Computed values

1. YMnAlS4 (space group Imma): DFT (r2SCAN) energy above hull 75 meV/atom, cohesive energy 4.82 eV/atom, density 3.32 g/cm³
2. K$_2$NaInAs$_2$ (space group Ibam): r2SCAN+rVV10 energy above hull 9 meV/atom, cohesive energy 2.61 eV/atom, density 3.53 g/cm³; vs experiment: K2NaInAs2 (orthorhombic): density 3.461 g/cm³ (calculated from X-ray cell)
3. RaLa2Cr2O7 (space group I4/mmm): r2SCAN+U energy above hull 0.0 meV/atom, density 7.45 g/cm³, formation energy with spin-orbit coupling -3.110 eV/atom
4. calcium scandium oxide (space group Pnma): DFT (r2SCAN) energy above hull 0.0 meV/atom, cohesive energy 6.76 eV/atom, density 3.92 g/cm³; vs experiment: density 3.89 g/cm³
5. Tl$_3$Er$_2$TmS$_6$ (space group C2/m): r2SCAN+rVV10 (remark: 4f levels left out) energy above hull 0.0 meV/atom, density 7.23 g/cm³, formation energy with spin-orbit coupling -1.705 eV/atom
6. Ba$_2$LuNpO$_6$ (space group Fm$\bar{3}$m): r2SCAN+U energy above hull 0.0 meV/atom, density 8.04 g/cm³
7. LiAgPdF6 (space group P-31c): DFT (r2SCAN) energy above hull 1 meV/atom, cohesive energy 3.40 eV/atom, density 4.73 g/cm³
8. NaBaAgSnSe$_4$ (space group I$\bar{4}$): r2SCAN+rVV10 energy above hull 8 meV/atom, cohesive energy 3.69 eV/atom, density 5.11 g/cm³, formation energy with spin-orbit coupling -1.089 eV/atom
9. NaLi2BP2O8 (space group P-1): DFT (r2SCAN) energy above hull 0.0 meV/atom, cohesive energy 5.38 eV/atom, density 2.69 g/cm³; vs experiment: density 2.684 g/cm³ (triclinic, single crystal, from X-ray cell)
10. thallium cadmium trichloride (space group Pnma): r2SCAN+rVV10 energy above hull 0.0 meV/atom, cohesive energy 2.90 eV/atom, density 5.46 g/cm³, formation energy with spin-orbit coupling -1.342 eV/atom; vs experiment: TlCdCl3 (phase not stated): density 5.31 g/cm³
11. C5H4CoNO3P (space group P21/c, monoclinic): r2SCAN+rVV10 energy above hull 198 meV/atom, cohesive energy 5.26 eV/atom, density 2.28 g/cm³
12. In2TiF6 (space group C2/m): r2SCAN+U+rVV10 energy above hull 29 meV/atom, density 4.28 g/cm³
13. β-Cu2V2O7 (space group C2/c): DFT (r2SCAN) energy above hull 0.0 meV/atom, cohesive energy 5.25 eV/atom, density 3.87 g/cm³; vs experiment: density 3.869 g/cm³ (β (ziesite), calculated from X-ray cell)
14. ZnZrNb$_2$O$_8$ (space group P2): DFT (r2SCAN) energy above hull 17 meV/atom, cohesive energy 6.47 eV/atom, density 5.59 g/cm³
15. TlAg$_2$CoF$_8$ (space group P2/m): r2SCAN+U energy above hull 34 meV/atom, density 5.81 g/cm³, formation energy with spin-orbit coupling -1.764 eV/atom
16. Cd$_3$Mn$_2$Te$_5$ (space group I$\bar{4}$m2): r2SCAN+rVV10 energy above hull 12 meV/atom, cohesive energy 2.87 eV/atom, density 5.45 g/cm³, formation energy with spin-orbit coupling -0.517 eV/atom
17. WMn$_2$P$_{12}$ (space group C2/c): DFT (r2SCAN) energy above hull 5 meV/atom, cohesive energy 3.99 eV/atom, density 5.10 g/cm³, formation energy with spin-orbit coupling -0.319 eV/atom
18. TlMnIO$_6$ (space group P312): DFT (r2SCAN) energy above hull 25 meV/atom, cohesive energy 3.60 eV/atom, density 5.78 g/cm³, formation energy with spin-orbit coupling -0.949 eV/atom
19. C10H7N5O2 (space group Cc): r2SCAN+rVV10 energy above hull 393 meV/atom, cohesive energy 5.10 eV/atom, density 1.57 g/cm³
20. TlAgInCl6 (space group C2, monoclinic): r2SCAN+rVV10 energy above hull 59 meV/atom, cohesive energy 2.88 eV/atom, density 4.15 g/cm³, formation energy with spin-orbit coupling -1.075 eV/atom
21. RbLi2F3 (space group I4/mmm, tetragonal): DFT (r2SCAN) energy above hull 17 meV/atom, cohesive energy 4.14 eV/atom, density 3.57 g/cm³
22. Rb3NaZn2H8 (space group P-3m1): DFT (r2SCAN) energy above hull 1 meV/atom, cohesive energy 2.08 eV/atom, density 2.92 g/cm³
23. CdBeTe$_2$ (space group Pmc2$_1$): r2SCAN+rVV10 energy above hull 40 meV/atom, cohesive energy 3.01 eV/atom, density 5.59 g/cm³, formation energy with spin-orbit coupling -0.440 eV/atom
24. MgFe$_4$(PO$_4$)$_4$ (space group P1): r2SCAN+U energy above hull 75 meV/atom, density 3.08 g/cm³
25. Ni$_2$Co(PO$_4$)$_2$ (space group P2$_1$): r2SCAN+U energy above hull 2 meV/atom, density 4.31 g/cm³
26. Ba$_2$Cu$_2$ZrS$_5$ (space group C2/m): DFT (r2SCAN) energy above hull 0.0 meV/atom, cohesive energy 4.91 eV/atom, density 4.86 g/cm³
27. Sr4GeS5 (space group I4): r2SCAN+rVV10 energy above hull 69 meV/atom, cohesive energy 4.73 eV/atom, density 3.69 g/cm³
28. Ba$_3$Ga$_2$Te$_6$ (space group C2/c): r2SCAN+rVV10 energy above hull 37 meV/atom, cohesive energy 3.85 eV/atom, density 5.44 g/cm³, formation energy with spin-orbit coupling -1.318 eV/atom
29. Na$_3$NdSm$_2$S$_6$ (space group C2/m): DFT (r2SCAN) (remark: 4f levels left out) energy above hull 1 meV/atom, density 4.08 g/cm³
30. CaCuScTe$_3$ (space group C2/m): r2SCAN+rVV10 energy above hull 83 meV/atom, cohesive energy 4.19 eV/atom, density 5.49 g/cm³, formation energy with spin-orbit coupling -1.168 eV/atom
31. LiSr2(CN2)Br3 (space group Fd-3m): DFT (r2SCAN) energy above hull 0.0 meV/atom, cohesive energy 4.60 eV/atom, density 3.92 g/cm³
32. SrPt(PO4)2 (space group C2/c): DFT (r2SCAN) energy above hull 0.0 meV/atom, cohesive energy 5.29 eV/atom, density 5.11 g/cm³, formation energy with spin-orbit coupling -2.221 eV/atom